Calculated properties

β-silver aluminium oxide; PBEsol; unit-cell volume 202.6 Å³; number of atoms in the cell 16
Bi$_4$Mn$_2$MgCa (Pmm2); MACE-MPA-0 (machine-learned potential); unit cell volume (Z = 1) 215.0 Å³
NbRb$_3$O$_8$ (I$\bar{4}$2m); PBE; volume of the unit cell 426.2 Å³; number of formula units Z 2
Ga$_4$AlNP$_4$ (P1); PBEsol; cell volume 179.3 Å³; number of atoms in the cell 10
Nb$_2$CuLiSe$_6$ (R3); r2SCAN; cell volume V (hexagonal axes, Z = 3) 647.4 Å³
VWRu$_2$O$_8$ (Cmmm); SevenNet-l3i5 (machine-learned potential); unit cell volume (Z = 2) 266.7 Å³
ZrCdCs$_2$O$_4$ (I$\bar{4}$); LDA; unit cell volume (Z = 2) 328.8 Å³
orthorhombic-II hafnium(IV) oxide; SevenNet-0 (machine-learned potential); volume of the unit cell 121.5 Å³; number of formula units Z 4
La3ScGe3 (R3c); r2SCAN; conventional cell volume (hexagonal axes) 1142 Å³; number of formula units Z 6
Al$_2$Au$_2$Sr (P4/nmm); r2SCAN+rVV10; unit cell volume 209.6 Å³; number of atoms in the cell 10
Au$_7$Fe (I4/mmm); PBEsol; cell volume V 264.8 Å³; number of formula units Z 2; volume per atom 16.55 Å³
WLuO$_4$ (Cmmm); r2SCAN; cell volume V 150.3 Å³; number of formula units Z 2
Zr$_2$LaKO$_6$ (Pmm2); MACE-MPA-0+D3(BJ) (machine-learned potential); unit cell volume 144.7 Å³; number of atoms in the cell 10
Pd$_2$CoRuSi$_8$ (R$\bar{3}$m); PET-OMat-S (machine-learned potential); unit cell volume (hexagonal axes) 541.2 Å³; number of atoms in the cell 36
AlPO4 (P21); r2SCAN+rVV10; unit cell volume 175.1 Å³; number of formula units Z 2; volume per atom 14.59 Å³
In$_6$O (R$\bar{3}$m); HSE06; volume of the unit cell (hexagonal axes) 1285 Å³; number of atoms in the cell 42; volume per atom 30.59 Å³
cesium hexaiodozirconate (Fm$\bar{3}$m); r2SCAN+rVV10; cell volume V (Z = 4) 1562 Å³
ScTlSiSeS$_3$ (P2$_1$); r2SCAN; volume of the conventional unit cell (Z = 2) 335.3 Å³
VNaK$_2$OF$_5$ (I4mm); r2SCAN+U; unit cell volume 281.2 Å³; number of atoms in the cell 20
FeLiO$_3$ (R$\bar{3}$); HSE06; unit-cell volume (hexagonal axes, 30 atoms) 279.8 Å³; volume per atom 9.325 Å³
Cd$_4$Ca$_3$SrP$_6$ (Cm); PBEsol; unit cell volume 618.6 Å³; number of atoms in the cell 28
Sc$_2$Si (P4/nmm); PBEsol; unit-cell volume (6 atoms) 117.8 Å³
AlGaMgS4 (R3m); SevenNet-l3i5+D3(BJ) (machine-learned potential); cell volume (hexagonal axes) 419.5 Å³; number of formula units Z 3
KAgF3 (Pm-3m); r2SCAN; cell volume 80.30 Å³; number of atoms in the cell 5; volume per atom 16.06 Å³
trihafnium tetranitride (R$\bar{3}$m); r2SCAN; volume of the unit cell (hexagonal axes, Z = 3) 251.9 Å³
Cu$_2$Y (P6/mmm); r2SCAN; cell volume V (Z = 1) 54.57 Å³
Cs2LiSbI6 (Fm-3m); LDA; conventional cell volume 1556 Å³; number of atoms in the cell 40; volume per atom 38.90 Å³
Sc$_2$HgNaTe$_4$ (P4/mmm); PET-OMAD-S (machine-learned potential); cell volume V 211.4 Å³; number of atoms in the cell 8
HgCdGe$_2$P$_3$As (P1); PET-OMat-S (machine-learned potential); unit cell volume 191.6 Å³; number of formula units Z 1
ZrSiO4 (Pmc21); MACE-MPA-0 (machine-learned potential); cell volume V 215.2 Å³; number of formula units Z 2
MnCaF$_6$ (R$\bar{3}$); PBEsol+U; volume of the conventional unit cell (hexagonal axes) 305.2 Å³; number of atoms in the cell 24; volume per atom 12.72 Å³
Cd$_2$STe (P$\bar{4}$m2); PW91; unit cell volume 121.1 Å³; number of formula units Z 1; volume per atom 30.27 Å³